Calculated properties

AgCa<sub>2</sub>Ga<sub>4</sub>Pd<sub>3</sub> [#115], -1% biaxial strain in the (001) plane
functional: DFT (r2SCAN)
(001) out-of-plane strain: 1.304 %